defect chalcopyrite HgGa2Se4 (I-4)
functional: r2SCAN
volume of the unit cell (14 atoms): 366.2 Å³

Sc4RuAl (F-43m)
functional: r2SCAN
volume of the unit cell: 1984 Å³
number of atoms in the cell: 96
volume per atom: 20.67 Å³

L21 MnFe2Ga
functional: PBEsol
remark: not the ground state
volume of the unit cell: 176.9 Å³
number of atoms in the cell: 16

CoPdGe2 (Pmn2_1)
functional: LDA
volume of the unit cell: 112.4 Å³
number of formula units Z: 2

B2 NiAl (Pm-3m)
functional: r2SCAN
volume of the unit cell: 23.45 Å³
number of atoms in the cell: 2

double perovskite Pr2CoTiO6
functional: r2SCAN+U
volume of the unit cell: 244.8 Å³
number of atoms in the cell: 20
volume per atom: 12.24 Å³

BiSbO4 (Cmmm)
functional: r2SCAN
volume of the unit cell: 171.2 Å³
number of atoms in the cell: 12

half-Heusler TiNiSn (F-43m)
functional: HSE06
volume of the unit cell: 203.8 Å³
number of formula units Z: 4

ZrTiN2 (Pmmn)
functional: PET-OMat-S (machine-learned potential)
volume of the unit cell: 87.21 Å³
number of formula units Z: 2

K5NaAu2O2 (I4/mmm)
functional: PBEsol
volume of the unit cell: 528.6 Å³
number of atoms in the cell: 20
volume per atom: 26.43 Å³

Mg2ScAg (P4mm)
functional: LDA
volume of the unit cell (Z = 1): 78.14 Å³
volume per atom: 19.53 Å³

MgCuO2 (R-3m)
functional: PET-OMat-S (machine-learned potential)
volume of the unit cell (hexagonal axes): 116.4 Å³
number of formula units Z: 3
volume per atom: 9.699 Å³